TiNi–c-BN(110) interface by DFT (r2SCAN) → interface energy 2.75 J/m²
YGa₆–diamond(100) interface by DFT (r2SCAN) → interface energy 3.68 J/m²
LaRu2 on AlGaN2(0001) by DFT (r2SCAN) → interface energy 0.59 J/m²
ScPd–ZnO(0001) interface by DFT (r2SCAN) → interface energy -4.00 J/m²
NbH₂–ZnO(0001) interface by DFT (r2SCAN) → interface energy -1.44 J/m²
Ca₂N–BP(001) interface by DFT (r2SCAN) → interface energy 0.13 J/m²
PdSb₂–4H-SiC(0001) interface by DFT (r2SCAN) → interface energy 1.76 J/m²
Y3Si5 on Si(001), with segregated Ti by DFT (r2SCAN) → interface energy 0.79 J/m²
VP–AlGaN₂(000-1) interface by DFT (r2SCAN) → interface energy 1.50 J/m²
AuCu–H-terminated diamond(100) interface by DFT (r2SCAN) → interface energy 1.01 J/m²
La₂Sb–GaAs(100) interface by DFT (r2SCAN) → interface energy -1.17 J/m²
YNi–Ge(100) interface by DFT (r2SCAN) → interface energy -1.19 J/m²